DFT results

Formula; Symmetry; Method; Result
ZnSn₂PbSe₃S; P1; PBEsol; "conventional cell volume 210.8 Å³; number of formula units Z 1; volume per atom 26.35 Å³"
BaSnN2; I-42d; r2SCAN; "conventional cell volume 296.9 Å³; number of formula units Z 4; volume per atom 18.56 Å³"
HfSiO4; I41/amd; SevenNet-l3i5 (machine-learned potential); conventional cell volume (Z = 4) 263.6 Å³
anticotunnite Cs₂Se; -; r2SCAN; conventional cell volume (12 atoms) 539.3 Å³
Cs2SnI6; Fm-3m; PBE; "conventional cell volume 1748 Å³; number of formula units Z 4"
Ru₃Ge; P4/mmm; r2SCAN; "conventional cell volume (Z = 1) 54.28 Å³; volume per atom 13.57 Å³"
NiPt2Cd; P4/mmm; r2SCAN; "conventional cell volume 60.32 Å³; number of formula units Z 1"
NbCsB₂O₆; Pmn2₁; AM05; "conventional cell volume 299.4 Å³; number of formula units Z 2"
orthorhombic perovskite NiNaF₃; -; r²SCAN+U; conventional cell volume (Z = 4) 225.8 Å³
InSc₂N₃; C2/m; LDA; conventional cell volume (24 atoms) 274.6 Å³
GaIn₂ScN₄; P3m1; PBE; "conventional cell volume 117.1 Å³; number of formula units Z 1"
BaGa2GeSe6; P1; r²SCANh; conventional cell volume (10 atoms) 272.5 Å³